Computed values

## Th2Pt3Si in P-1
r²SCAN results
unit-cell volume (Z = 2): 250.0 Å³
volume per atom: 20.83 Å³

## LaRhSi in P213
r²SCAN results
cell volume (Z = 4): 261.2 Å³